First-principles data

CuLi2O2 in Immm, (011)-oriented surface, outermost layer Li, subsurface O by r2SCAN => theoretical electronic band gap of the surface 1.31 eV
O2RbSb in C2/c, (010)-oriented surface, outermost layer Rb, subsurface Sb by r2SCAN => theoretical electronic band gap of the surface 2.44 eV
BiGaMnO5 in Pbam, (100)-oriented surface, outermost layer BiO2, subsurface GaO2 by r²SCAN+U => theoretical electronic band gap of the surface 1.38 eV
Ca2O5S in C2/m, (001)-oriented surface, outermost layer O, subsurface OS by r2SCAN => theoretical electronic band gap of the surface 4.02 eV
AgF6Rh in P-1, (010)-oriented surface, outermost layer F, subsurface 2 F by r2SCAN => theoretical electronic band gap of the surface 0.11 eV
AlAs, (110)-oriented surface, outermost layer AlAs, subsurface AlAs by r2SCAN => theoretical electronic band gap of the surface 1.33 eV
AgBiP2S6 in P-1, (101) surface, ending in AgS2 over Bi by r²SCAN+rVV10 => theoretical electronic band gap of the surface 1.36 eV
C8H4ClN2OTl in P21/c, (011)-oriented surface, outermost layer N (out of ON), subsurface a half layer of C, TlCl, O, O (out of ON) and C by r²SCAN+rVV10 => theoretical electronic band gap of the surface 2.35 eV
monoclinic O6SbScSr2, (010)-oriented surface, outermost layer 2 O, subsurface Sr2ScSbO2 by r2SCAN => theoretical electronic band gap of the surface 2.82 eV